Calculated properties

We ran r2SCAN+rVV10 on tetragonal SrCa$_{2}$BiN (space group P4/mmm) (at 600 K) and found that its cubic anharmonic force as a percentage of the harmonic force at classical thermal displacements is 20, its four-phonon percentage of the total scattering rate of heat-carrying phonons is 18 and its 100 × κ$_{C}$/(κ$_{P}$ + κ$_{C}$) is 9.
We ran r2SCAN on orthorhombic YScGa$_{4}$ (space group Immm) and found that its Ga–Ga nearest-neighbor distance is 2.39 angstrom, its minimum Sc–Ga interatomic distance is 3.08 angstrom and its minimum Y–Ga interatomic distance is 3.09 angstrom.